Simulation summary

Cs2PdHg2Cl8 (C2/m); r²SCAN+rVV10; volume: 28.8 Å³/atom
MoRu2Si (P4/mmm); r²SCAN; wavelength (dip in reflectance): 440 nm; reflectance (dip in reflectance): 55 %
Nb4VO12 (P1); r²SCAN+U; field gradient Vzz (V): 3.98 ×10²¹ V/m²; field gradient's asymmetry (V): 0.43; quadrupole coupling size (V): 5.01 MHz; highest NQR line (V): 1.05 MHz
Ru2MgO6 (P-31m), temperature: 600 K; r²SCAN; cubic forces at classical thermal displacements percent of harmonic: 25; four phonon percent of heat carrying phonons scattering: 9; tunnelling percent of conductivity: 18
In3Zn4Ba2Ge (P-4m2); r²SCAN; permittivity at 633 nm (ε1): -4.0; permittivity at 633 nm (ε2): 17
Fe3RhPt2 (P4/mmm); r²SCAN; largest spin moment within a sphere: 3.36 μB
Sn3ZnPd4La2 (P-4m2); r²SCAN; absorption of a small sphere in water (400 to 700 nm): 25 μm²/μm³; absorption of a small sphere in water (700 to 1350 nm): 7.5 μm²/μm³
Ti15GeS32 (R-3m); r²SCANh; volume: 19.7 Å³/atom
PaPb2Ag3Se6 (C2/m); r²SCAN+rVV10; electrons per atom (filled shells, Ag 4d): 9.8; band centre from the valence band top (filled shells, Ag 4d): -3.66 eV; electrons per atom (filled shells, Pb 6s): 1.9; band centre from the valence band top (filled shells, Pb 6s): -7.38 eV; electrons per atom (filled shells, Pb 6p): 1.6; electrons per atom (filled shells, Pa 6d): 2.7
ordered Ba0.5Sr0.5O (R-3m); r²SCAN; mean Bader charge (Ba): 1.46 e; mean Bader charge (Sr): 1.55 e; mean Bader charge (O): -1.50 e
YInAs2O8 (I-4m2); r²SCAN; bulk modulus: 142 GPa
sulvanite-type Cu3VSe4 (110) on top of tetragonal SnO2 (100); r²SCAN+rVV10 with HSE06 band edges; valence offset (film less substrate): 2.84 eV; conduction offset (film less substrate): 1.69 eV